First-principles data

| formula | symmetry | system | method | remark | result |
|---|---|---|---|---|---|
| PbHfO₃/Ba₀.₅Pb₀.₅SnO₃ heterojunction (substrate: Ba₀.₅Pb₀.₅SnO₃(001)) | - | - | a dielectric-dependent hybrid + SOC | this method failed a lab check: barrier for electrons | conduction band offset (second layer relative to the first layer) -1.393 eV |
| rhombohedral Y₃ScNi₈ | R3m | - | DFT-r2SCAN | - | interband ε2 at 0.5 eV 71; interband ε2 at 0.75 eV 84; interband ε2 at 1 eV 51; interband ε2 at 1.25 eV 35; interband ε2 at 1.5 eV 34; interband ε2 at 2 eV 24 |
| InAl2NAsP | Pm | 1 + 1 superlattice | DFT-PBEsol | - | calculated electronic band gap 0.00 eV |
| triclinic SrSbS₂F | P1̄ | substitutional tin on the antimony site, Wyckoff position 2i (0.27, 0.6, 0.63) | DFT-HSE06 | further charges may be stable | transition level (+1/-1) above Ev 1.10 eV; transition level (+1/-1) below Ec 0.95 eV |